Computed values

Task: estimate the r2SCAN and r2SCAN+rVV10 result for CAs2O5 (P1) (remark: signs depend on the cell's orientation).
Answer: electro-optic tensor element r12 -2.63 pm/V, electro-optic tensor element r32 2.44 pm/V, electro-optic tensor element r53 -2.08 pm/V, electro-optic tensor element r13 1.85 pm/V, electro-optic tensor element r33 -0.78 pm/V and electro-optic tensor element r41 -0.76 pm/V

Task: estimate the r2SCAN result for monoclinic ZnSnAsP (Cc) (remark: signs depend on the cell's orientation).
Answer: electro-optic tensor element r23 -3.16 pm/V, electro-optic tensor element r13 3.05 pm/V, electro-optic tensor element r42 -3.04 pm/V, electro-optic tensor element r51 2.96 pm/V, electro-optic tensor element r11 -0.72 pm/V and electro-optic tensor element r33 -0.14 pm/V

Task: estimate the r2SCAN result for monoclinic AgHgPS4 (Pc) (remark: signs depend on the cell's orientation).
Answer: electro-optic tensor element r62 3.46 pm/V, electro-optic tensor element r51 3.24 pm/V, electro-optic tensor element r21 1.98 pm/V and electro-optic tensor element r33 0.26 pm/V

Task: estimate the r2SCAN and r2SCAN+rVV10 result for orthorhombic K2SrCdSb2 (Pmc2_1) (remark: signs depend on the cell's orientation).
Answer: electro-optic tensor element r23 3.05 pm/V, electro-optic tensor element r42 2.12 pm/V, electro-optic tensor element r51 -0.69 pm/V, electro-optic tensor element r33 -0.66 pm/V and electro-optic tensor element r13 0.50 pm/V

Q: What does r2SCAN give for monoclinic SrCa2(TeO3)3 (P2_1) (remark: signs depend on the cell's orientation)?
A: The electro-optic tensor element r41 is 0.54 pm/V and the electro-optic tensor element r12 is 0.26 pm/V.

Q: What does r2SCAN and r2SCAN+rVV10 give for monoclinic TlSbP2S6 (P2_1) (remark: signs depend on the cell's orientation)?
A: The electro-optic tensor element r43 is -1.62 pm/V and the electro-optic tensor element r32 is -1.16 pm/V.

Task: estimate the r2SCAN result for Cu2ZnSiSeS3 (Cm) (remark: signs depend on the cell's orientation).
Answer: electro-optic tensor element r51 -1.01 pm/V, electro-optic tensor element r42 0.96 pm/V, electro-optic tensor element r13 -0.67 pm/V, electro-optic tensor element r23 0.40 pm/V, electro-optic tensor element r33 -0.28 pm/V and electro-optic tensor element r53 -0.20 pm/V

Task: estimate the r2SCAN result for orthorhombic Mg2GaSbN4 (Pmn2_1) (remark: signs depend on the cell's orientation).
Answer: electro-optic tensor element r33 -1.57 pm/V, electro-optic tensor element r13 0.77 pm/V, electro-optic tensor element r23 0.63 pm/V, electro-optic tensor element r51 0.60 pm/V and electro-optic tensor element r42 0.20 pm/V

Q: What does r2SCAN give for tetragonal ScIn(PO4)2 (I-4m2) (remark: signs depend on the cell's orientation)?
A: The electro-optic tensor element r51 is -1.89 pm/V and the electro-optic tensor element r13 is -1.19 pm/V.

Q: What does r2SCAN give for Y3GaO6 (Cmc21) (remark: signs depend on the cell's orientation)?
A: The electro-optic tensor element r33 is 1.77 pm/V, the electro-optic tensor element r23 is -1.12 pm/V, the electro-optic tensor element r51 is -0.90 pm/V, the electro-optic tensor element r13 is -0.82 pm/V and the electro-optic tensor element r42 is -0.65 pm/V.

Task: estimate the r2SCAN result for Ca2YSbO6 (Pc) (remark: signs depend on the cell's orientation).
Answer: electro-optic tensor element r23 -3.24 pm/V, electro-optic tensor element r11 -1.91 pm/V, electro-optic tensor element r13 1.54 pm/V, electro-optic tensor element r21 1.39 pm/V, electro-optic tensor element r42 -1.13 pm/V and electro-optic tensor element r31 0.95 pm/V